Compound	Space group	Functional	Result
Al$_{4}$CrMo	F222	DFT (r2SCAN)	cell volume (Z = 4) 362.4 Å³; volume per atom 15.10 Å³
CuAgIn2Sb2S8	Imm2	DFT (PBEsol)	cell volume 607.7 Å³; number of formula units Z 2